Simulation summary

compound & space group & method & mean energy of a set of vacancies [eV] \\
\hline
PtSr2 & Fm-3m & r²SCAN+rVV10 & 1.11 \\
In6Ir4La & I-42m & r²SCAN & 1.12 \\
FeB-type ZrGe & - & r²SCAN & 2.00 \\
Cr7Mo & R-3m & r²SCAN & 2.72 \\